LDA run on hexagonal zinc telluride (P63mc) finished: unit cell volume = 106.8 Å³, number of formula units Z = 2
r2SCAN run on BaIr3B2 (P6/mmm) finished: unit cell volume (6 atoms) = 85.62 Å³
PET-OMat-S (machine-learned potential) run on ScRhGaAl4 (P4/mmm) finished: unit cell volume (Z = 1) = 119.4 Å³
r2SCAN+rVV10 run on YIn2GeTe4 (P2/m) finished: unit-cell volume = 243.0 Å³, number of atoms in the cell = 8
r2SCAN run on Gd4Pt3Bi4 (P-43m) finished: volume of the conventional unit cell (Z = 1) = 297.9 Å³
LDA run on AgGa3As2Se2 (P-4m2) finished: unit cell volume = 184.4 Å³, number of atoms in the cell = 8
LDA run on NbRuCu4 (F-43m) finished: volume of the unit cell (Z = 4) = 291.1 Å³
PBEsol run on La3Ru2Zn4 (C2/m) finished: conventional cell volume (18 atoms) = 380.2 Å³
PBE run on Zn4TeSeO2 (P-42m) finished: unit cell volume = 147.9 Å³, number of atoms in the cell = 8
HSE06 run on SrCaTi2SnO8 (Cm) finished: unit cell volume = 347.4 Å³, number of formula units Z = 2
PBE+D3(BJ) run on WC-type molybdenum mononitride (P-6m2) finished: cell volume = 19.86 Å³, number of atoms in the cell = 2
PBEsol run on Mg2LaNbO6 (R3) finished: unit cell volume (hexagonal axes, Z = 3) = 357.0 Å³
r2SCAN run on Cr2C (Pnnm) finished: volume of the conventional unit cell (6 atoms) = 63.54 Å³
PET-OMat-S+D3(BJ) (machine-learned potential) run on Sr3AsBi (Pm-3m) finished: unit cell volume (Z = 1) = 196.0 Å³
PET-MAD-S 1.6+D3(BJ) (machine-learned potential) run on AgSbS (C2/m) finished: volume of the unit cell = 283.9 Å³, number of atoms in the cell = 12, volume per atom = 23.66 Å³
r2SCAN+rVV10 run on CsRb2NaBr4 (Pmm2) finished: unit cell volume (8 atoms) = 308.6 Å³
PET-OMat-S (machine-learned potential) run on AgRu2Al3In (Amm2) finished: conventional cell volume (Z = 4) = 442.8 Å³, volume per atom = 15.81 Å³
r2SCAN run on Rb2SF4Cl2 (I4/m) finished: cell volume V = 435.0 Å³, number of formula units Z = 2
r2SCAN+D3(BJ) run on sulfur dioxide (SO2) (Pmc21) (remark: doubtful: two programs disagree under rVV10) finished: volume of the conventional unit cell (24 atoms) = 322.8 Å³, volume per atom = 13.45 Å³
r2SCAN+rVV10 run on Ag7Hg4AlSn3MoTe8Se8 (P1) finished: unit-cell volume (Z = 1) = 933.4 Å³
PBEsol run on U2OsC2 (I4/mmm) finished: volume of the conventional unit cell (Z = 2) = 143.8 Å³
r2SCAN run on PdAlTe4 (C2/m) finished: unit cell volume = 317.7 Å³, number of formula units Z = 2, volume per atom = 26.47 Å³
r2SCAN run on Ni4Pt2GaTe2 (I4mm) finished: cell volume (Z = 2) = 284.6 Å³, volume per atom = 15.81 Å³
r2SCAN run on ZnBe3Te4 (P-43m) finished: cell volume (Z = 1) = 192.9 Å³